Simulation summary

| formula | symmetry | theory | remark | result | experiment |
|---|---|---|---|---|---|
| 1T-NbS2 | P-3m1 | PBEsol+DMFT | - | Sommerfeld coefficient γ 5.280 mJ/(mol K²) | NbS2 (phase not stated): Sommerfeld coefficient = 10.71 mJ/(mol K²) |
| Au | I-43d | r2SCAN, harmonic | - | first phonon band gap edge ratio from r2SCAN (upper/lower, 1 when there is no gap) 1; r2SCAN ZPE 15.2 meV/atom; r2SCAN vibrational entropy at 298 K 50.5 J/(mol K) | Au (Fm-3m): standard entropy = 11.4 cal/(mol K) (298 K, third-law calorimetry) |
| HoP2Ru2 | #139 | r2SCAN meta-GGA | - | energy above the hull (EAH) 0.0 meV/atom; density of states at the Fermi level 0.36 per eV per atom; γ$_{bare}$ 4.25 mJ/(mol K²); crystal density 9.27 g/cm3 | - |
| MgHf$_{2}$Ni$_{9}$ | P4/mmm, No. 123 | PBEsol+DMFT | - | Sommerfeld coefficient γ 41.26 mJ/(mol K²) | - |
| BaAuGa$_{11}$ | C2/m, No. 12 | r2SCAN meta-GGA | - | energy above the hull (EAH) 158 meV/atom; E$_{coh}$ 2.92 eV per atom; density of states at the Fermi level 0.34 per eV per atom; γ$_{bare}$ 10.4 mJ/(mol K²); crystal density 7.10 g/cm3; ΔH$_{f}$ (incl. SOC) -0.103 eV per atom | - |
| YScIr2 | Fm-3m | r2SCAN meta-GGA | - | energy above the hull (EAH) 61 meV/atom; E$_{coh}$ 6.53 eV per atom; density of states at the Fermi level 0.32 per eV per atom; γ$_{bare}$ 3.04 mJ/(mol K²); crystal density 11.77 g/cm3; ΔH$_{f}$ (incl. SOC) -0.909 eV per atom | - |
| MoAlGe | P3$_{2}$12, No. 153 | r2SCAN meta-GGA | - | energy above the hull (EAH) 0.0 meV/atom; E$_{coh}$ 4.63 eV per atom; density of states at the Fermi level 0.65 per eV per atom; γ$_{bare}$ 4.59 mJ/(mol K²); crystal density 7.26 g/cm3 | - |
| amorphous Si$_{0.41}$Ca$_{0.25}$B$_{0.19}$Al$_{0.15}$O$_{1.35}$N$_{0.15}$ | - | r2SCAN+rVV10 | a learned potential made the glass | vibrational entropy (300 K) 1.83 k_B per atom; zero-point vibrational energy (ZPVE) 98.4 meV/atom | - |